{"formula": "SrPbO3", "sg": "Pnma", "xc": "DFT-PBE", "total spin moment [μB/formula unit]": 0.00}
{"formula": "CrFeCoNi", "sg": "Pmm2", "xc": "vdW-DF-cx", "remark": "another spin order may be lower", "total spin moment [μB/formula unit]": 2.37}
{"formula": "VAu5", "sg": "P2/m", "xc": "optB88-vdW", "total spin moment [μB/formula unit]": 0.00}
{"formula": "Cs3Tl2Cl5", "sg": "P-1", "xc": "r2SCAN+rVV10", "total spin moment [μB/formula unit]": 0.00}